First-principles data

- hexagonal BN(0001)/GaSe(0001) (P63/mmc): r2SCAN+rVV10 work of separation 0.290 J/m², shortest distance across 3.47 Å, interface dipole -0.170 eV
- TiSi2(010) (Cmcm)/Ge2As2Te5(0001): r2SCAN+rVV10 (remark: this method failed a lab check: work of separation) work of separation 1.42 J/m²
- P-3m1 BaMg2Sb2(0001) on R-3m Cs2O(0001): r2SCAN+rVV10 work of separation 0.260 J/m², shortest distance across 3.78 Å, interface dipole 1.41 eV
- Lu(0001)/rhombohedral Al2O3(01-12), coincidence cell 2: r2SCAN+rVV10 (remark: this method failed a lab check: work of separation) work of separation 2.07 J/m²
- MgB2(10-11)/Sn(101): r2SCAN+rVV10 work of separation 1.51 J/m², shortest distance across 2.40 Å, contact potential -0.60 eV
- CoSi(110)/KTbS2(10-14): r2SCAN+rVV10 (remark: this method failed a lab check: work of separation) work of separation 0.802 J/m²
- Nb3Pt(110)/tetragonal HfO2(100), coincidence cell 3: r2SCAN+rVV10 (remark: this method failed a lab check: work of separation) work of separation 2.66 J/m²
- BP(110)/KPrTe2(10-14): r2SCAN+rVV10 work of separation 0.76 J/m², shortest distance across 2.40 Å, interface dipole 1.19 eV